First-principles data

compound, symmetry, theory, largest atomic moment [μB], magnetisation [T], size of the spin polarisation at Fermi level [%], lead of parallel spins over the best other order [meV per magnetic atom]
F6K2PdRh, P4/m, r²SCAN, 1.01, 0.00, 0.0, -62